Calculated properties

DFT-r2SCAN run on PtTiSi (F-43m) finished: shear modulus G = 77.6 GPa, elastic modulus = 203 GPa, Poisson's ratio (μ) = 0.31, density = 8.91 g/cm³, bulk modulus = 180 GPa, universal anisotropic index = 0.50
WC run on Sr2AsBr (R-3m) finished: second-order elastic constant C13 = 21.32 GPa, second-order elastic constant C33 = 43.10 GPa, second-order elastic constant C44 = 21.60 GPa, isotropic Poisson ratio (VRH) = 0.245, longitudinal wave velocity of the polycrystalline aggregate = 3.723 km/s, transverse wave speed cT in a polycrystalline solid = 2.163 km/s
DFT-r2SCAN run on Ti2Fe3Al (P4/mmm) finished: Ti 3d electron count per atom (filled states) = 2.9, occupied Ti 3d band centre relative to EF = -1.88 eV, Fe 3d electron count per atom (filled states) = 7.0, occupied Fe 3d band centre relative to EF = -1.32 eV, Al 3p electron count per atom (filled states) = 2.4, occupied Al 3p band centre relative to EF = -3.35 eV
derived from the RPA on formation and cohesion (on r2SCAN's orbitals) run on Sc3Li2AsS4 (R-3m) finished: heat released on formation per unit weight in the random phase approximation = 5.001 kJ/g
r2SCAN with HSE06 band edges run on Mg2PN3 (Cmc21), vanadium atom occupying a Mg lattice site finished: no. of unpaired e⁻ (charge +3) = 0.00, no. of unpaired e⁻ (charge +2) = 1, no. of unpaired e⁻ (charge +1) = 2, no. of unpaired e⁻ (charge 0) = 3, no. of unpaired e⁻ (charge -1) = 4
PBE0 run on monoclinic hafnia (P21/c), (Si(Hf) + In(Hf)) complex finished: binding energy (> 0 is attractive) for In(Hf)^- + Si(Hf)^+ → (In(Hf)–Si(Hf))^0 = 0.77 eV, binding energy (> 0 is attractive) for In(Hf)^- + Si(Hf)^0 → (In(Hf)–Si(Hf))^- = 0.35 eV
r2SCAN+rVV10 run on CuNiSr2 (P63/mmc), (0001) facet, NSP calculation finished: WF = 2.8 eV
r2SCAN+D4 run on chalcopyrite FeAgSe2 (I-42d) finished: ΔHf = -0.3 eV per atom
r2SCAN+rVV10 run on YInSe2 (R-3m) finished: K0 = 43 GPa
r2SCAN+U run on nickel orthotellurate (R3) finished: electric field gradient Vzz at Te = 0.86 ×10²¹ V/m², ηQ(Te) = 0.00
DFT-r2SCAN run on strontium aluminate (C2) finished: me* at 39° from a = 0.42 m_e, electron effective mass along b = 0.45 m_e, electron effective mass me* at 39° from the (001) normal = 0.47 m_e
DFT-r2SCAN run on Sn2Ti6P (P-62m) finished: unscreened free-carrier plasma energy ħω_p = 2.38 eV, lowest of the three principal unscreened plasma energies = 1.60 eV, position of the lowest plasmon resonance = 17.42 eV, quasi-static Q_LSPR (−ε1/ε2) at 633 nm = 0.23, solar absorptance of an opaque sample = 44 %, visible light transmittance of a 10 nm film = 30 %